[DFT (r2SCAN)] Co3NiAlGe3 in R3: number of electrons in occupied 4s states per Ge atom = 1.4, Ge 4s-band center vs. EF (occupied states) = -9.53 eV, number of electrons in occupied 4p states per Ge atom = 2.9, Ge 4p-band center vs. EF (occupied states) = -4.76 eV